## rhombohedral Zn5Al18O32 in #160
HSE06 results
net magnetic moment: 0.00 μB/formula unit

## LiOsWO6 in P321
HSE06 results
net magnetic moment: 0.00 μB/formula unit

## Cu13O7 in P-1
r²SCAN+U+rVV10 results
net magnetic moment: 0.00 μB/formula unit

## orthorhombic LiNiBi in #62
r²SCAN+rVV10 results
net magnetic moment: 0.00 μB/formula unit

## rhombohedral CaHfSb2 in #166
r²SCAN+rVV10 results
net magnetic moment: 0.00 μB/formula unit

## LaPtSb in P63/mmc
PBE results
net magnetic moment: 0.00 μB/formula unit

## NaInSe in Cmcm
r²SCAN results
net magnetic moment: 0.00 μB/formula unit

## Cu2BeSnS4 in I-42m
r²SCAN+rVV10 results
net magnetic moment: 0.00 μB/formula unit

## orthorhombic Fe2Co3Ga in #65
PBEsol results
remark: another spin order may be lower
net magnetic moment: 9.64 μB/formula unit

## monoclinic Fe2Al2Ge in #12
r²SCAN results
net magnetic moment: 0.00 μB/formula unit

## rhombohedral CsNbCl6 (caesium hexachloroniobate(V)) in #148
PBE results
net magnetic moment: 0.00 μB/formula unit

## tetragonal CsRb2MnO4 in #121
AM05 results
remark: other calculations of this phase find no net moment
net magnetic moment: 2.0 μB/formula unit

## hexagonal Mn2SbAs in #187
r²SCAN results
net magnetic moment: 7.47 μB/formula unit

## tetragonal Fe3Ni in #123
r²SCAN results
net magnetic moment: 9.03 μB/formula unit

## CsSrInTe3 in Cmcm
PBE results
net magnetic moment: 0.00 μB/formula unit

## MnReIr10 in C2/m
r²SCAN results
remark: another spin order may be lower
net magnetic moment: 2.79 μB/formula unit

## tetragonal Ag2HgGeSe4 in #82
r²SCAN+rVV10 results
net magnetic moment: 0.00 μB/formula unit

## trigonal K2Ga2Sb2O7 in #147
r²SCAN+rVV10 results
net magnetic moment: 0.00 μB/formula unit

## orthorhombic Ba2In2Se5 in #61
r²SCAN results
net magnetic moment: 0.00 μB/formula unit

## tetragonal Ir2FeAl in #123
r²SCAN results
net magnetic moment: 4.4 μB/formula unit

## cubic Ca3HoPd4 in #229
r²SCAN results
remark: 4f moments left out
net magnetic moment: 0.00 μB/formula unit

## La2ZnCoO6 in R-3
r²SCAN results
net magnetic moment: 0.00 μB/formula unit

## tetragonal Sr2PbRuO6 in #87
PBE results
remark: another spin order may be lower
net magnetic moment: 2.45 μB/formula unit

## hexagonal Zr3Nb2Si3B in #193
r²SCAN results
net magnetic moment: 0.00 μB/formula unit

## hexagonal IrAl3 in #194
r²SCAN results
net magnetic moment: 0.00 μB/formula unit

## γ′-TaCo3
PBEsol results
net magnetic moment: 0.00 μB/formula unit

## hexagonal TaNb3N4 in #194
r²SCAN results
net magnetic moment: 0.00 μB/formula unit

## orthorhombic Sr2SnO4 (distrontium stannate) in #55
r²SCAN results
net magnetic moment: 0.00 μB/formula unit

## tetragonal Ag2HgSnS4 in #121
PBE results
net magnetic moment: 0.00 μB/formula unit

## trigonal CoNi3Ag4Cu8 in #156
r²SCAN results
remark: another spin order may be lower
net magnetic moment: 3.45 μB/formula unit

## orthorhombic Hf6Fe5Cu in #71
r²SCAN results
net magnetic moment: 0.00 μB/formula unit

## GaAlO3 in R3c
r²SCAN results
net magnetic moment: 0.00 μB/formula unit